Compound  Space group  System  Theory  Remark  Result
orthorhombic Ir1 P1 Te1  Pbca, no. 61  V_Te, in the growth that favours it most  r²SCAN with HSE06 band edges  further charges may be stable  charge-state +1 formation energy (E_F at the VB maximum) 2.16 eV; charge-state 0 formation energy (E_F at the VB maximum) 3.02 eV; charge-state -1 formation energy (E_F at the VB maximum) 4.03 eV; charge-state -2 formation energy (E_F at the VB maximum) 5.56 eV; charge-state -3 formation energy (E_F at the VB maximum) 7.39 eV; charge-state -4 formation energy (E_F at the VB maximum) 9.43 eV
rhombohedral Ga2 Mg1 S2 Se2  R-3m, no. 166  S_Se, in the growth that favours it most  r²SCAN+rVV10 with HSE06 band edges  further charges may be stable  charge-state 0 formation energy (E_F at the VB maximum) 0.06 eV